orthorhombic Bi2Ca (space group Cmcm, #63)
functional: PBEsol+SOC
square root of the mean-square Fermi velocity: 0.56 ×10⁶ m/s
ħω_ln: 7.3 meV
ħω̄_2: 9.3 meV
product λ⟨ω²⟩ of electron-phonon coupling strength and mean-square phonon energy: 47 meV²
phonon energy at 50% of the integrated e-ph coupling strength λ: 7.5 meV
maximum phonon energy: 21 meV